## ZrCr2Ba3O9 (space group No. 5)
r2SCAN+U results
average spin moment per Cr atom including induced moments: 2 μ_B